Q: What does r²SCAN+rVV10 give for MgHg2CdSe4 (space group I-42m)?
A: The volume of the conventional unit cell is 448.8 Å³, the number of atoms in the cell is 16 and the volume per atom is 28.05 Å³.

Q: What does HSE06 hybrid DFT give for Li6Ac2As3P (space group Cm)?
A: The unit cell volume is 479.1 Å³ and the number of atoms in the cell is 24.